Computed values

| formula | space group | method | result |
|---|---|---|---|
| NaCo(SO₄)₂ | C2/m, monoclinic | r2SCAN+U | hole mass (at 12° from [10−1]) 2.3 m_e; hole mass (along b) 3.2 m_e; hole mass (at 5° from [101]) 15 m_e |
| Ba₂HgS₅ | Pnma, orthorhombic | r2SCAN+rVV10 | hole mass (along b) 2.6 m_e; hole mass (along a) 4.5 m_e; hole mass (along c) 5.1 m_e |
| Sr₂Bi₂O₅ | Pnma, orthorhombic | r²SCAN | hole mass (along c) 0.49 m_e; hole mass (along b) 4.3 m_e; hole mass (along a) 44 m_e |
| ordered Cs₀.₄Na₀.₆Br | C2/m, monoclinic | r2SCAN+rVV10 | hole mass (at 4° from c) 1.1 m_e; hole mass (along b) 12 m_e; hole mass (at 4° from the normal to the bc plane) 24 m_e |
| NaSn₂SbBr₈ | P2/m, monoclinic | r2SCAN+rVV10 | hole mass (at 8° from [10−1]) 0.37 m_e; hole mass (along b) 0.70 m_e; hole mass (at 12° from [101]) 0.81 m_e |
| NaOsH₂Cl₈ | C2/m, monoclinic | r2SCAN+rVV10 | hole mass (along a) 1.2 m_e; hole mass (along b) 1.3 m_e |
| AsSe | P2₁2₁2₁, orthorhombic | r2SCAN+rVV10 | hole mass (along c) 0.97 m_e; hole mass (along b) 1.4 m_e; hole mass (along a) 1.9 m_e |
| C₁₆H₁₂ClN₃S | P1̄, triclinic | r2SCAN+rVV10 | hole mass (at 5° from [11−1]) 1.5 m_e; hole mass (at 20° from [111]) 4.0 m_e; hole mass (at 24° from [1−10]) 28 m_e |
| kukharenkoite-(La) (Ba₂La(CO₃)₃F) | - | r²SCAN | hole mass (along b) 1.5 m_e; hole mass (along a) 2.9 m_e |
| C₁₀H₈F₃LiN₄O | P1̄, triclinic | r2SCAN+rVV10 | hole mass (at 8° from [10−1]) 7.0 m_e; hole mass (at 15° from [110]) 8.0 m_e; hole mass (at 11° from [1−11]) 26 m_e |
| K2SnF6 | P42/mnm | r²SCAN | hole mass (in the ab plane) 20 m_e |
| Gd2HfO5 | Pnma | r²SCAN | hole mass (along a) 6.2 m_e; hole mass (along c) 7.1 m_e; hole mass (along b) 15 m_e |
| BaAl₂SiS₆ | P1, triclinic | r²SCAN | hole mass (at 13° from [111]) 1.3 m_e; hole mass (at 12° from [10−1]) 2.9 m_e; hole mass (at 13° from [1−11]) 5.6 m_e |
| SrFe₃(PO₄)₃ | Imma, orthorhombic | r2SCAN+U | hole mass (along a) 9.6 m_e |
| RbCaSb | P4/nmm, tetragonal | r2SCAN+rVV10 | hole mass (in the ab plane) 2.2 m_e; hole mass (along c) 31 m_e |
| Nd3IrO7 | Pm | r²SCAN | hole mass (at 2° from c) 2.1 m_e; hole mass (along b) 3.3 m_e; hole mass (at 2° from the normal to the bc plane) 9.7 m_e |
| Li₄Sm₃DyTe₈ | R3̄m, rhombohedral | r2SCAN+rVV10 | hole mass (in the ab plane) 1.4 m_e; hole mass (along c) 0.25 m_e |
| Tl₄UO₅ | I4/m, tetragonal | r²SCAN | hole mass (in the ab plane) 1.1 m_e; hole mass (along c) 0.91 m_e |
| Ba₃In₂Sb₄ | C2/c, monoclinic | r2SCAN+rVV10 | hole mass (at 13° from the normal to the ab plane) 0.18 m_e; hole mass (at 13° from a) 0.53 m_e; hole mass (along b) 0.72 m_e |
| TiNbF₆ | I4/mmm, tetragonal | r2SCAN+U | hole mass (in the ab plane) 7.0 m_e; hole mass (along c) 3.6 m_e |
| NaUO₃Cl | P2₁/m, monoclinic | r2SCAN+rVV10 | hole mass (along a) 3.2 m_e; hole mass (along b) 3.5 m_e |
| CaMg₂SbN | P4/mmm, tetragonal | r²SCAN | hole mass (in the ab plane) 0.16 m_e; hole mass (along c) 1.0 m_e |
| CaAcAsH2 | Cmcm | r²SCAN | hole mass (along c) 0.13 m_e; hole mass (along b) 0.76 m_e; hole mass (along a) 0.78 m_e |
| BaNb₂O₄ | Pbcm, orthorhombic | r²SCAN | hole mass (along a) 0.57 m_e; hole mass (along b) 0.63 m_e; hole mass (along c) 0.63 m_e |
| InGaUBr₆ | P3̄1c, trigonal | r2SCAN+U | hole mass (in the ab plane) 0.71 m_e; hole mass (along c) 1.5 m_e |
| KTbO₂ | R3̄m, rhombohedral | r²SCAN | hole mass (in the ab plane) 1.5 m_e; hole mass (along c) 7.0 m_e |
| CsCuMnCl₅ | C2/c, monoclinic | r2SCAN+U+rVV10 | hole mass (at 14° from the normal to the ab plane) 0.77 m_e; hole mass (at 14° from a) 1.7 m_e; hole mass (along b) 4.0 m_e |
| ReP₄ | Pbca, orthorhombic | r²SCAN | hole mass (along c) 0.33 m_e; hole mass (along b) 1.1 m_e; hole mass (along a) 4.3 m_e |
| Nd2MoTe4O14 | P-1 | r²SCAN | hole mass (along a) 1.1 m_e; hole mass (at 19° from the normal to the ac plane) 11 m_e; hole mass (at 20° from the normal to the ab plane) 17 m_e |
| ordered Ba₀.₇₅Ca₀.₂₅S | Cmmm, orthorhombic | r2SCAN+rVV10 | hole mass (along b) 0.76 m_e; hole mass (along a) 0.89 m_e; hole mass (along c) 0.92 m_e |
| CdZnTiO₄ | Cmcm, orthorhombic | r²SCAN | hole mass (along a) 1.1 m_e; hole mass (along c) 2.2 m_e; hole mass (along b) 3.0 m_e |
| La₆OsO₁₂ | R3̄, rhombohedral | r²SCAN | hole mass (in the ab plane) 8.8 m_e; hole mass (along c) 9.2 m_e |